DFT results

Cs3F2Cl [P-3m1] was studied in WC, where its unit cell volume equals 180.5 Å³ and its number of formula units Z equals 1. Within MACE-MPA-0+D3(BJ) (machine-learned potential), YAlO3 [R32] is found to have a unit cell volume (hexagonal axes, Z = 6) of 345.3 Å³. calcium dioxide (CaO2) [C2/c] was studied in r2SCAN+D3(BJ)-ATM, where its unit cell volume equals 146.3 Å³ and its number of atoms in the cell equals 12. Within HSEsol, TaIrPtZn [I-4m2] is found to have a unit cell volume (8 atoms) of 117.0 Å³. Within HSE06, Bi2CdZrO6 [R3] is found to have a unit-cell volume (hexagonal axes, 30 atoms) of 452.1 Å³. Within LDA, Sc2Co3Ga [R-3m] is found to have a unit cell volume (hexagonal axes, Z = 3) of 237.3 Å³. CsGaOS [Pmm2] was studied in PBEsol, where its volume of the conventional unit cell (Z = 1) equals 91.72 Å³. Within HSE06, NaSrTiBiO6 [F-43m] is found to have a volume of the conventional unit cell (40 atoms) of 509.1 Å³ and a volume per atom of 12.73 Å³. Sr2W3O10 [C2/m] was studied in r2SCANh, where its unit cell volume (Z = 4) equals 768.0 Å³. Within r2SCAN, NaCaInF6 [P3] is found to have a conventional cell volume (9 atoms) of 104.3 Å³. TlAg2EuTe4 [P4mm] was studied in r2SCAN+rVV10, where its unit cell volume (8 atoms) equals 228.6 Å³. Within r2SCAN+U, Ni2HfO5 [Cmcm] is found to have a volume of the unit cell (32 atoms) of 367.7 Å³. Within PBE, Ta4AlGe [P4/mcc] is found to have a volume of the unit cell (12 atoms) of 205.8 Å³. Within r2SCAN, BaAg2ZnSn [Imm2] is found to have a unit cell volume of 249.0 Å³ and a number of formula units Z of 2. Within LDA, rock-salt yttrium monosulphide [Fm-3m] is found to have a unit cell volume of 157.6 Å³, a number of atoms in the cell of 8 and a volume per atom of 19.70 Å³. Within r2SCAN, WMoCuPt [Pmmm] is found to have a unit-cell volume of 58.20 Å³ and a number of formula units Z of 1. Within r2SCAN, HfZrCuZn [P4mm] is found to have a unit cell volume (Z = 1) of 70.04 Å³ and a volume per atom of 17.51 Å³. CsK3Au2Sb2 [Pm] was studied in PBEsol, where its volume of the unit cell equals 278.5 Å³ and its number of atoms in the cell equals 8. Cd3Zn2Se4Te [R3m] was studied in HSE06, where its unit cell volume (hexagonal axes, 30 atoms) equals 833.9 Å³. Within PBE+D3(BJ), AgSn3 [P-3m1] is found to have a conventional cell volume of 96.63 Å³, a number of formula units Z of 1 and a volume per atom of 24.16 Å³. LiZrSi [P4/nmm] was studied in r2SCAN, where its conventional cell volume equals 103.0 Å³ and its number of formula units Z equals 2. Ti5Co4Pt [P4/mmm] was studied in PBEsol, where its cell volume V equals 131.2 Å³, its number of formula units Z equals 1 and its volume per atom equals 13.12 Å³. HfPdSi [Pnma] was studied in r2SCAN, where its volume of the unit cell equals 192.0 Å³ and its number of atoms in the cell equals 12. In4AlP3Sb2 [Imm2] was studied in r2SCAN, where its cell volume V (20 atoms) equals 560.5 Å³ and its volume per atom equals 28.02 Å³. Within MEAM (force field), Co2Pd [P-3m1] is found to have a unit cell volume (Z = 1) of 37.37 Å³. Within AM05, Tl2HgSiSe4 [I-42m] is found to have a unit-cell volume (16 atoms) of 431.9 Å³. Within PBEsol, TaAu5 [P4/mmm] is found to have a cell volume of 102.0 Å³ and a number of atoms in the cell of 6. Within r2SCAN+rVV10, Li2La2Se3 [R-3m] is found to have a unit cell volume (hexagonal axes, 42 atoms) of 1001 Å³. Within SevenNet-0 (machine-learned potential), La4SnPTe2 [P2/m] is found to have a unit cell volume of 266.1 Å³ and a number of atoms in the cell of 8. La10Au3As8O10 [I4/m] was studied in r2SCAN, where its unit cell volume (62 atoms) equals 1313 Å³ and its volume per atom equals 21.17 Å³. Within MACE-MPA-0 (machine-learned potential), PtCoSi4 [R-3m] is found to have a unit cell volume (hexagonal axes, 18 atoms) of 263.1 Å³. L10 TaIr was studied in PBEsol, where its unit-cell volume equals 31.27 Å³ and its number of formula units Z equals 1.